DFT results

At the HSE06+D3 level, Hg<sub>5</sub>Te<sub>4</sub>Se [R3m] shows a total magnetic moment per formula unit of 0.00 μB.
At the r²SCAN level, Cu<sub>3</sub>ZnS<sub>4</sub> [P-43m] shows a total magnetic moment per formula unit of 0.00 μB.
At the GGA-PBEsol level, CrHfTaC<sub>3</sub> [Imm2] (remark: another spin order may be lower) shows a total magnetic moment per formula unit of 1.90 μB.
According to PBEsol+SOC, Gd<sub>4</sub>O<sub>4</sub>SeS [C2/m] (remark: another spin order may be lower) has a total magnetic moment per formula unit of 27.82 μB.
According to r²SCAN+rVV10, RbCO<sub>2</sub>N<sub>4</sub> [C2/c] has a total magnetic moment per formula unit of 0.00 μB.
According to r²SCAN+rVV10, YRhTiO<sub>5</sub> [P2<sub>1</sub>/c] has a total magnetic moment per formula unit of 0.00 μB.
According to r²SCAN+rVV10, HgAl<sub>2</sub>F<sub>6</sub> [Fd-3m] has a total magnetic moment per formula unit of 0.00 μB.
According to GGA-PBE, CoCuGa3 [P3m1] has a total magnetic moment per formula unit of 0.00 μB.